DFT results

Pb2(AsF6)(HF2)F2 [P-1]
functional: r2SCAN+rVV10
cell volume V (Z = 1): 184.7 Å³

Sb3As [R-3m]
functional: HSE06
cell volume V (hexagonal axes): 706.1 Å³
number of formula units Z: 6

GdYSe2F2 [P4mm]
functional: r2SCAN
cell volume V (6 atoms): 108.1 Å³

Ti4MnCo3 [P4/mmm]
functional: r2SCAN
cell volume V (8 atoms): 105.6 Å³

Ni2TaPO7 [Cm]
functional: HISS
remark: not the ground state
cell volume V (Z = 2): 260.2 Å³

zinc-blende GaSb [F-43m]
functional: PET-OMAD-S (machine-learned potential)
cell volume V (Z = 4): 228.1 Å³
volume per atom: 28.51 Å³

CsInThBr6 [P-31c]
functional: r2SCAN+rVV10
cell volume V (18 atoms): 734.4 Å³

SrLaN3 [P4/mmm]
functional: r2SCAN
cell volume V: 85.50 Å³
number of formula units Z: 1
volume per atom: 17.10 Å³